monoclinic zirconia (#14), complex of Cl on the O site and Y on the Zr site; r²SCAN; binding energy (positive = bound) for (Cl_O-Y_Zr)[0] formed from Cl_O[+1] + Y_Zr[−1]: 0.48 eV; binding energy (positive = bound) for (Cl_O-Y_Zr)[−1] formed from Cl_O[0] + Y_Zr[−1]: 0.38 eV
TbGaAl (#187); r²SCAN; atomic volume: 20.6 Å3/atom
SrCaZnSbAs (#36); r2SCAN and r2SCAN+rVV10; highest linear electro-optical (Pockels) coefficient: 0.80 pm/V; maximum electro-optic figure of merit n³r: 23.5 pm/V; largest electro-optic n³r normalised to the permittivity along the field: 1.37 pm/V
HgZn3S4 (#31); r²SCAN (remark: signs depend on the cell's orientation); second harmonic generation (SHG) coefficient d33: 21.8 pm/V; second harmonic generation (SHG) coefficient d31: -10.1 pm/V; second harmonic generation (SHG) coefficient d32: -8.79 pm/V
IGZO (#10), complex of Zn on the Ga site and a Ga vacancy, modeled as an ordered alloy; r²SCAN (remark: Zn_Ga–v_Ga(-4) may not be converged); charge-state transition level (−3/−4) referenced to the VBM: 1.60 eV
CsSn2Cl5 (#140), conduction electrons; r2SCAN + SOC; highest power factor normalised by the relaxation time at 300 K: 19 ×10¹⁰ W/(m K² s); highest power factor normalised by the relaxation time at 600 K: 36 ×10¹⁰ W/(m K² s); highest power factor normalised by the relaxation time at 900 K: 52 ×10¹⁰ W/(m K² s)
Si2BP (Pmm2); r²SCAN; net magnetization: 0.00 μB/atom
GaGeSe (#166), conduction electrons; HSE06 + SOC; thermopower at 600 K for a doping level of 1e+18 cm⁻³: -313 uV/K; thermopower at 600 K for a doping level of 1e+19 cm⁻³: -144 uV/K; thermopower at 600 K for a doping level of 1e+20 cm⁻³: -110 uV/K
Ca2MgSbAs (#36); r2SCAN+rVV10; atomic volume: 27.6 Å3/atom
Ba2MgGa2P4 (#12); HSE06 + SOC; S (undoped, 600 K): -154 uV/K; S (undoped, 900 K): -102 uV/K
YCo3B2 (P6/mmm), (0001) surface, no spin; RPBE; surface energy σ: 2.17 J/m²
BaSrPCl (#160); PBEsol+D3(BJ); atomic volume: 30.2 Å3/atom
Zr5CoRu4 (#123), Ru-99 Moessbauer spectrometry; r²SCAN; ⟨δ⟩ relative to Ru metal: -0.02 mm/s
Tl2TeS3 (#62); r2SCAN+rVV10; shear modulus G: 9.4 GPa; Young's modulus of elasticity: 24.8 GPa; Poisson ratio (ν): 0.32; theoretical density: 6.44 g/cc; bulk modulus B: 22.0 GPa; universal anisotropy index A^U: 3.3
BaPdHgIn (#160); LDA; minimum optical phonon frequency ω_min at the Γ point (imaginary modes negative): 47.95 cm^-1
half-Heusler NbIrGe (F-43m), electrons; r2SCAN + SOC (remark: The undoped crystal's own electrons and holes change the coefficient by 10 μV/K or more up to 10¹⁸ per cm³ at 900 K, and the second set's often at heavier doping and lower temperature too. Those values hang on the gap, and on giving electrons and holes the same relaxation time. HSE06 gives these bands a gap of 1.27 eV); highest power factor normalised by the relaxation time at 300 K: 6.9 ×10¹⁰ W/(m K² s); highest power factor normalised by the relaxation time at 600 K: 20 ×10¹⁰ W/(m K² s); highest power factor normalised by the relaxation time at 900 K: 47 ×10¹⁰ W/(m K² s)
Li3Hg2Tl (#123); r²SCAN; calculated E_gap: 0.00 eV
Hf2ZrIrAu2Al3 (#38); r²SCAN; calculated band gap in the presence of spin-orbit coupling: 0.00 eV
TiZn2In (#123); r²SCAN; λ⟨ω²⟩ (r2SCAN, with any SOC correction): 81 meV²; Allen-Dynes logarithmic average frequency ω_ln (r2SCAN, any SOC correction included): 16.9 meV
Mn2FeRh9 (P4/mmm); r²SCAN; atomic volume: 13.6 Å3/atom
Cs3PaSn2Te6 (#12); r2SCAN+rVV10; cesium 5p occupation number per atom: 6.0; cesium 5p band centre (filled states only, valence band top at zero): -9.05 eV; protactinium 6d occupation number per atom: 2.9; protactinium 5f occupation number per atom: 1.7; protactinium 5f band centre (filled states only, valence band top at zero): -1.04 eV; tin 5s occupation number per atom: 1.9
CsCeP2S6 (#14); r2SCAN+rVV10; valence-band separation E_v1 − E_v2 within the VBM spin channel: 0.00 eV; depth of the opposite-spin valence-band top below the VBM: 0.01 eV
RbIn4I5 (#87), ε_biax = +1.5% in the (001) plane; HSE06; atomic volume: 46.4 Å3/atom
CuGeON (#26); r²SCAN; highest linear electro-optical (Pockels) coefficient: 1.21 pm/V; maximum electro-optic figure of merit n³r: 14.0 pm/V; largest electro-optic n³r normalised to the permittivity along the field: 1.96 pm/V
PtSeS (#156); r²SCAN; theoretical density: 7.85 g/cc; energy above the lowest-energy combination of other phases: 13 meV atom⁻¹; atomization energy per atom: 4.16 eV/atom
Hf2RhIrAs2 (#6), Ir-193 Moessbauer spectrometry; r²SCAN; ⟨δ⟩ relative to Ir metal: 0.41 mm/s
La2ZnPtO6(010) (#14), film thickness 5.7 Å; PBEsol; workfunction: 5.00 eV
La2MgGa3Al4 (P-4m2); r²SCAN; closest Ga–Al contact distance: 2.52 angstrom; closest Mg–Al contact distance: 2.70 angstrom; closest La–Ga contact distance: 3.32 angstrom
FeAl2F9(01-11) (#164), outermost layer half a layer of F, subsurface FeAl2F6, from the bulk band edges; HSE06; CBM depth below vacuum: 6.73 eV
Mg3Ag7In2 (#139); r²SCAN; shear modulus G: 22.6 GPa; Young's modulus of elasticity: 62.2 GPa; Poisson ratio (ν): 0.37; theoretical density: 7.98 g/cc; bulk modulus B: 81.9 GPa; universal anisotropy index A^U: 12
C14H16N2O2 (#4); r2SCAN+rVV10 shifted to the HSE06 gap; long-wavelength limit of the optical refractive index n_∞: 1.71; ε_∞: 2.94; 589 nm refractive index: 1.75; double refraction at long wavelengths: 0.197; birefringence at a wavelength of 589 nm: 0.224; V-number: 23
fergusonite LuNbO4 (C2/c); PBEsol; atomic volume: 11.7 Å3/atom